Simulation summary

| Compound | Symmetry | Method | Result |
|---|---|---|---|
| KZn2Ge2 | I4/mmm | DFT-r2SCAN | 3p orbital population per K atom (occupied states) 6.0; centroid of the occupied K 3p PDOS (E$_F$ = 0) -14.28 eV; 3d orbital population per Zn atom (occupied states) 10; centroid of the occupied Zn 3d PDOS (E$_F$ = 0) -7.41 eV; 4s orbital population per Ge atom (occupied states) 1.6; centroid of the occupied Ge 4s PDOS (E$_F$ = 0) -8.45 eV |
| Zr$_2$TcTl intermetallic | P4/mmm, No. 123 | DFT-r2SCAN | 4d orbital population per Zr atom (occupied states) 3.0; centroid of the occupied Zr 4d PDOS (E$_F$ = 0) -2.16 eV; 4d orbital population per Tc atom (occupied states) 6.2; centroid of the occupied Tc 4d PDOS (E$_F$ = 0) -2.23 eV; 6s orbital population per Tl atom (occupied states) 1.3; centroid of the occupied Tl 6s PDOS (E$_F$ = 0) -7.35 eV |